Computed values

Q: What does r²SCAN + spin-orbit coupling give for hole carriers in B1 dysprosium monoarsenide (remark: The undoped crystal's own electrons and holes change the coefficient by 10 μV/K or more up to 10²⁰ per cm³ at 300 K, up to 10²¹ at 600 K and up to 10²¹ at 900 K, and the second set's often at heavier doping and lower temperature too. Those values, of which some even have their sign reversed, hang on the overlap, and on giving electrons and holes the same relaxation time. r2SCAN can close a real gap. In the DFT code and without spin-orbit coupling, HSE06 gives these bands no gap)?
A: The maximum S²σ/τ at 300 K is 0.97 ×10¹⁰ W/(m K² s), the maximum S²σ/τ at 600 K is 3.7 ×10¹⁰ W/(m K² s) and the maximum S²σ/τ at 900 K is 7.4 ×10¹⁰ W/(m K² s).

Q: What does r²SCAN + spin-orbit coupling give for conduction electrons in Ag$_{2}$HgSiSe$_{4}$ (space group I-42m, tetragonal) (remark: The undoped crystal's own electrons and holes change the coefficient by 10 μV/K or more up to 10¹⁸ per cm³ at 600 K and up to 10¹⁹ at 900 K, and the second set's often at heavier doping and lower temperature too. Those values hang on the gap, and on giving electrons and holes the same relaxation time. r2SCAN usually makes a gap too narrow. HSE06 gives these bands a gap of 0.94 eV)?
A: The maximum S²σ/τ at 300 K is 1.1 ×10¹⁰ W/(m K² s), the maximum S²σ/τ at 600 K is 5.3 ×10¹⁰ W/(m K² s) and the maximum S²σ/τ at 900 K is 14 ×10¹⁰ W/(m K² s).

Q: What does r²SCAN + spin-orbit coupling give for conduction electrons in Cu$_{2}$CdSnSe$_{2}$S$_{2}$ (space group Fmm2, orthorhombic) (remark: The undoped crystal's own electrons and holes change the coefficient by 10 μV/K or more up to 10¹⁸ per cm³ at 600 K and up to 10¹⁹ at 900 K, and the second set's often at heavier doping and lower temperature too. Those values hang on the gap, and on giving electrons and holes the same relaxation time. r2SCAN usually makes a gap too narrow. HSE06 gives these bands a gap of 0.82 eV)?
A: The maximum S²σ/τ at 300 K is 0.98 ×10¹⁰ W/(m K² s), the maximum S²σ/τ at 600 K is 4.9 ×10¹⁰ W/(m K² s) and the maximum S²σ/τ at 900 K is 12 ×10¹⁰ W/(m K² s).

Task: estimate the r²SCAN + spin-orbit coupling result for hole carriers in BaZnOTe (space group P6$_{3}$mc, hexagonal).
Answer: maximum S²σ/τ at 300 K 5.0 ×10¹⁰ W/(m K² s), maximum S²σ/τ at 600 K 11 ×10¹⁰ W/(m K² s) and maximum S²σ/τ at 900 K 18 ×10¹⁰ W/(m K² s)

Q: What does r²SCAN + spin-orbit coupling give for holes in La2ZnO4 (space group Pnma)?
A: The maximum S²σ/τ at 300 K is 12 ×10¹⁰ W/(m K² s), the maximum S²σ/τ at 600 K is 15 ×10¹⁰ W/(m K² s) and the maximum S²σ/τ at 900 K is 15 ×10¹⁰ W/(m K² s).

Q: What does HSE06 + spin-orbit coupling give for hole carriers in scandium indium selenide (ScInSe$_{2}$) (space group R3m, rhombohedral)?
A: The maximum S²σ/τ at 300 K is 2.6 ×10¹⁰ W/(m K² s), the maximum S²σ/τ at 600 K is 6.8 ×10¹⁰ W/(m K² s) and the maximum S²σ/τ at 900 K is 12 ×10¹⁰ W/(m K² s).

Task: estimate the r²SCAN + spin-orbit coupling result for electrons in BeCdSn2As4 (space group I-4) (remark: The undoped crystal's own electrons and holes change the coefficient by 10 μV/K or more up to 10¹⁸ per cm³ at 900 K, and the second set's often at heavier doping and lower temperature too. Those values hang on the gap, and on giving electrons and holes the same relaxation time. r2SCAN usually makes a gap too narrow. HSE06 gives these bands a gap of 0.77 eV).
Answer: peak thermoelectric power factor per relaxation time at 300 K for a thermopower magnitude of 100 μV/K or more 3.2 ×10¹⁰ W/(m K² s), peak thermoelectric power factor per relaxation time at 600 K for a thermopower magnitude of 100 μV/K or more 13 ×10¹⁰ W/(m K² s) and peak thermoelectric power factor per relaxation time at 900 K for a thermopower magnitude of 100 μV/K or more 37 ×10¹⁰ W/(m K² s)

Task: estimate the HSE06 + spin-orbit coupling result for electrons in BaBi2Se4 (space group Cmcm).
Answer: maximum S²σ/τ at 300 K 1.5 ×10¹⁰ W/(m K² s), maximum S²σ/τ at 600 K 5.7 ×10¹⁰ W/(m K² s) and maximum S²σ/τ at 900 K 11 ×10¹⁰ W/(m K² s)

Task: estimate the r²SCAN + spin-orbit coupling result for hole carriers in strontium zinc hafnium nitride (SrZnHf$_{2}$N$_{4}$) (space group Cmcm, orthorhombic) (remark: The undoped crystal's own electrons and holes change the coefficient by 10 μV/K or more up to 10¹⁸ per cm³ at 900 K, and the second set's often at heavier doping and lower temperature too. Those values hang on the gap, and on giving electrons and holes the same relaxation time. r2SCAN usually makes a gap too narrow. HSE06 gives these bands a gap of 1.57 eV).
Answer: maximum S²σ/τ at 300 K 15 ×10¹⁰ W/(m K² s), maximum S²σ/τ at 600 K 32 ×10¹⁰ W/(m K² s) and maximum S²σ/τ at 900 K 45 ×10¹⁰ W/(m K² s)

Task: estimate the HSE06 result for hole carriers in A-type dipraseodymium trioxide.
Answer: maximum S²σ/τ at 300 K 29 ×10¹⁰ W/(m K² s), maximum S²σ/τ at 600 K 59 ×10¹⁰ W/(m K² s) and maximum S²σ/τ at 900 K 71 ×10¹⁰ W/(m K² s)

Q: What does HSE06 + spin-orbit coupling give for conduction electrons in diopside-type CaMgGe$_{2}$O$_{6}$?
A: The maximum S²σ/τ at 300 K is 2.6 ×10¹⁰ W/(m K² s), the maximum S²σ/τ at 600 K is 7.2 ×10¹⁰ W/(m K² s) and the maximum S²σ/τ at 900 K is 13 ×10¹⁰ W/(m K² s).

Q: What does r²SCAN + spin-orbit coupling give for hole carriers in zinc beryllium sulfide (ZnBeS$_{2}$) (space group I-42d, tetragonal)?
A: The maximum S²σ/τ at 300 K is 17 ×10¹⁰ W/(m K² s), the maximum S²σ/τ at 600 K is 50 ×10¹⁰ W/(m K² s) and the maximum S²σ/τ at 900 K is 86 ×10¹⁰ W/(m K² s).

Q: What does HSE06 + spin-orbit coupling give for hole carriers in MgGeSe$_{2}$ (space group P-3m1, trigonal)?
A: The maximum S²σ/τ at 300 K is 18 ×10¹⁰ W/(m K² s), the maximum S²σ/τ at 600 K is 40 ×10¹⁰ W/(m K² s) and the maximum S²σ/τ at 900 K is 64 ×10¹⁰ W/(m K² s).

Q: What does HSE06 + spin-orbit coupling give for conduction electrons in strontium bismuth gallium oxide (Sr$_{2}$BiGaO$_{6}$) (space group I4/m, tetragonal)?
A: The maximum S²σ/τ at 300 K is 2.3 ×10¹⁰ W/(m K² s), the maximum S²σ/τ at 600 K is 6.3 ×10¹⁰ W/(m K² s) and the maximum S²σ/τ at 900 K is 11 ×10¹⁰ W/(m K² s).

Q: What does r²SCAN + spin-orbit coupling give for electrons in Ca2InNbO6 (space group P21/c)?
A: The maximum S²σ/τ at 300 K is 8.5 ×10¹⁰ W/(m K² s), the maximum S²σ/τ at 600 K is 20 ×10¹⁰ W/(m K² s) and the maximum S²σ/τ at 900 K is 24 ×10¹⁰ W/(m K² s).

Q: What does HSE06 + spin-orbit coupling give for hole carriers in magnesium mercury telluride (MgHg$_{2}$Te$_{3}$) (space group Cmc2$_{1}$, orthorhombic)?
A: The maximum S²σ/τ at 300 K is 4.9 ×10¹⁰ W/(m K² s), the maximum S²σ/τ at 600 K is 14 ×10¹⁰ W/(m K² s) and the maximum S²σ/τ at 900 K is 25 ×10¹⁰ W/(m K² s).